Computed values

Within DFT-r2SCAN, TaAuCu$_{2}$Se$_{4}$ (P-42m, No. 111) is found to have a hole effective mass in the heaviest direction of 0.944 m₀ and an energy separation between the highest and second-highest valence bands at the VBM k-point of 0.00 eV.
Within r2SCAN+rVV10, InGaS3 (Cmc21) is found to have a hole effective mass in the heaviest direction of 2.56 m₀, an energy separation between the highest and second-highest valence bands at the VBM k-point of 0.51 eV, a smallest vertical gap to the next band up among states near the conduction band edge of 0.52 eV, a smallest energy separation to the next band among states near the valence band maximum of 0.02 eV, a magnitude of the exchange splitting of the conduction band edge of 0.00 eV and a splitting between the spin-up and spin-down valence band maxima of 0.00 eV.
CsYTe2 (R-3m) was studied in r2SCAN+rVV10, where its hole effective mass in the heaviest direction equals 30.17 m₀, its DOS effective mass m$_{d}$* for holes equals 1.35 m₀, its energy separation between the highest and second-highest valence bands at the VBM k-point equals 0.00 eV and its smallest energy separation to the next band among states near the valence band maximum equals 0.00 eV.
PbSnS2 (Pmc21) was studied in r2SCAN+rVV10, where its hole effective mass in the heaviest direction equals 1.30 m₀, its energy separation between the highest and second-highest valence bands at the VBM k-point equals 0.52 eV, its smallest vertical gap to the next band up among states near the conduction band edge equals 0.69 eV, its smallest energy separation to the next band among states near the valence band maximum equals 0.19 eV and its mean in-plane effective mass of electrons m$_{e}$* equals 0.20 m₀.
Within DFT-r2SCAN, rutile-type zirconium oxide is found to have a hole effective mass in the heaviest direction of 2.08 m₀, an energy separation between the highest and second-highest valence bands at the VBM k-point of 0.55 eV, a smallest vertical gap to the next band up among states near the conduction band edge of 0.00 eV and a smallest energy separation to the next band among states near the valence band maximum of 0.53 eV.
SrLa2H4O2 (I4/mmm) was studied in DFT-r2SCAN, where its hole effective mass in the heaviest direction equals 0.63 m₀, its energy separation between the highest and second-highest valence bands at the VBM k-point equals 1.56 eV, its smallest vertical gap to the next band up among states near the conduction band edge equals 0.11 eV and its smallest energy separation to the next band among states near the valence band maximum equals 1.39 eV.
LaTeCl (P4/nmm, No. 129) was studied in r2SCAN+rVV10, where its hole effective mass in the heaviest direction equals 1.32 m₀, its energy separation between the highest and second-highest valence bands at the VBM k-point equals 0.07 eV, its smallest vertical gap to the next band up among states near the conduction band edge equals 0.96 eV, its smallest energy separation to the next band among states near the valence band maximum equals 0.00 eV, its magnitude of the exchange splitting of the conduction band edge equals 0.00 eV and its splitting between the spin-up and spin-down valence band maxima equals 0.00 eV.
In$_{3}$AsSe$_{3}$ (Cmc2$_{1}$, No. 36) was studied in r2SCAN+rVV10, where its hole effective mass in the heaviest direction equals 4.88 m₀, its energy separation between the highest and second-highest valence bands at the VBM k-point equals 0.20 eV, its smallest vertical gap to the next band up among states near the conduction band edge equals 1.00 eV and its smallest energy separation to the next band among states near the valence band maximum equals 0.12 eV.
CsTaS3 (P63mc) was studied in r2SCAN+rVV10, where its hole effective mass in the heaviest direction equals 1.32 m₀, its energy separation between the highest and second-highest valence bands at the VBM k-point equals 0.62 eV, its smallest vertical gap to the next band up among states near the conduction band edge equals 1.36 eV and its minimum direct VB1–VB2 splitting near the VBM equals 0.46 eV.
BiIBr$_{2}$ (Pnma, No. 62) was studied in r2SCAN+D3, where its hole effective mass in the heaviest direction equals 9.35 m₀, its DOS effective mass m$_{d}$* for holes equals 4.26 m₀, its energy separation between the highest and second-highest valence bands at the VBM k-point equals 0.10 eV, its smallest energy separation to the next band among states near the valence band maximum equals 0.00 eV and its limited electron density-of-states effective mass equals 1.59 m₀.
Within DFT-r2SCAN, GeTe$_{3}$I$_{2}$ (R-3m, No. 166) is found to have a hole effective mass in the heaviest direction of 6.22 m₀, an energy separation between the highest and second-highest valence bands at the VBM k-point of 0.61 eV, a smallest vertical gap to the next band up among states near the conduction band edge of 0.25 eV, a smallest energy separation to the next band among states near the valence band maximum of 0.38 eV and an average in-plane electron effective mass (r2SCAN) of 0.19 m₀.
FeRbSe$_{2}$ (I-42d, No. 122) was studied in r2SCAN+rVV10, where its hole effective mass in the heaviest direction equals 2.57 m₀, its energy separation between the highest and second-highest valence bands at the VBM k-point equals 0.49 eV, its smallest vertical gap to the next band up among states near the conduction band edge equals 0.08 eV and its smallest energy separation to the next band among states near the valence band maximum equals 0.38 eV.